| formula | space group | functional | result |
|---|---|---|---|
| K2Te | Fm-3m | r²SCANh | theoretical energy band gap 3.1 eV |
| BeCu | R-3m | LAK | density of states within about 0.4 eV of the Fermi energy 0.236 states/eV per atom |
| Tl2Cu2TiTe4 | C222 | r²SCAN+rVV10 | formation energy from the elements -0.4 eV per atom |
| NbMnB | P-62m | DFT (r2SCAN) | modulus of rigidity (G) 196 GPa; modulus of elasticity 478 GPa |
| Tl$_{2}$HfBr$_{6}$ (thallium hafnium bromide) | P2$_{1}$/c | r²SCAN+rVV10 | crystallographic density D$_{x}$ 6.21 g cm⁻³; energy relative to the most stable decomposition products -66 meV/atom; E$_{coh}$ 3.62 eV per atom |
| RbAuBi | Imma | hybrid DFT (HSE06) | theoretical energy band gap 0.0 eV |
| YScAu | Pnma | DFT (r2SCAN) | mean atomic volume 24 Å^3/atom |
| B2 CaCd | Pm$\bar{3}$m | RPBE | mean atomic volume 30 Å^3/atom |